SrScAgS3 [Cmcm]
functional: r2SCAN meta-GGA
unit cell volume: 515.8 Å³
number of formula units Z: 4
volume per atom: 21.49 Å³

NbTaK2O6 [P4/mmm]
functional: MACE-MPA-0 (machine-learned potential)
cell volume V: 132.2 Å³
number of formula units Z: 1